Simulation summary

Compound	Space group	System	measured	Theory	Remark	Formation enthalpy [eV/atom]
Pt₈Cu₂ZnHg	I4/mmm, tetragonal	-	-	DFT-r2SCAN	-	-0.1
CuAlO₂	Pna2₁, orthorhombic	-	-	DFT-HSE06	-	-2.0
Zr₆In₂N	Fm-3m, cubic	-	-	DFT-r2SCAN	-	-0.6
NiAu₂CuIn₂	P3m1, trigonal	-	-	OFR2	doubtful: it includes the strain energy of another functional's geometry	0.0
PbMn₂O₆	P-31m, trigonal	-	-	r2SCAN+U	-	-1.6
LaCo2Ru	R3m	-	-	DFT-r2SCAN	-	0.0
1T-MnSe₂	-	-	MnSe2 (Pa-3): formation enthalpy = -180.5 kJ/mol, or -0.6236 eV/atom (single crystal, 298.15 K, recalculated from 630-760 K with estimated heat capacity, emf)	DFT-r2SCAN	-	-0.7
LaAg₃Al₂	P6/mmm, hexagonal	-	-	rev-vdW-DF2	-	-0.3
InAl₇N₂P₆	Pmm2, orthorhombic	-	-	DFT-r2SCAN	-	-0.6
Sr₂FeH₆	Fm-3m, cubic	-	-	DFT-r2SCAN	-	-0.6
CaMg₃Cu₃	P6₃/m, hexagonal	-	-	DFT-HSE06	doubtful: it includes the strain energy of another functional's geometry	-0.1
Gd₂UHfO₈	R-3m, rhombohedral	-	-	DFT-r2SCAN	-	-3.6
Co₂SbBr₈	C2/m, monoclinic	-	-	r2SCAN+U+rVV10	-	-0.5
La₂HfSn₂	Immm, orthorhombic	-	-	AM05	doubtful: it includes the strain energy of another functional's geometry	-0.5
Rh₃Sn₇	Im-3m, cubic	-	-	DFT-r2SCAN	-	-0.3
Ga₅NP₄	R3m, rhombohedral	-	-	DFT-PBEsol	-	-0.3
Cs₂CdSn₃Se₈	P2₁2₁2₁, orthorhombic	-	-	DFT-r2SCAN	-	-0.8
Mg5ZrPd4	P4/mmm	-	-	DFT-r2SCAN	-	-0.6
CaAuGaAl	C2/m, monoclinic	-	-	DFT-r2SCAN	-	-0.6
Y2IrO5	Pnma	-	-	DFT-r2SCAN	-	-2.6
GaAl₃PN₃	Pm, monoclinic	-	-	DFT-PBEsol	-	-0.9
HfZrTi2Ir2	Pmma	2 + 2 superlattice	-	DFT-r2SCAN	-	-0.9
Au₂ZnGeS₂Se₂	Fmm2, orthorhombic	-	-	DFT-PBEsol	-	-0.2
Y3SiN	Cmcm	-	-	DFT-PBEsol	-	-1.1